hybrid DFT (HSE06) predicts that Ti2PdSi2 (C2/m) has a calculated band gap of 0.0 eV.
DFT-LDA predicts that SrCaAu2Sn2 (P-3m1) has a calculated band gap of 0.0 eV.